Calculated properties

Crystal; Symmetry; Functional; Mean K Bader volume [Å3]; Mean Na Bader volume [Å3]; Mean Ag Bader volume [Å3]; Mean Cl Bader volume [Å3]
K2NaAgCl4; Imma; r2SCAN+rVV10; 20.2; 9.3; 20.7; 32.8